First-principles data

## Ta6Cr5Fe (Immm)
r²SCAN results
magnetisation: 0.20 T
spin polarisation at Fermi level: -59 %

## RbUV2O8 (P-3m1, #164)
r²SCAN+U results
magnetisation: 0.051 T

## La2Co (P-1, #2)
r²SCAN results
magnetisation: 0.073 T
spin polarisation at Fermi level: 36 %

## Co5Ir (C2/m)
r²SCAN results
magnetisation: 1.78 T
spin polarisation at Fermi level: -69 %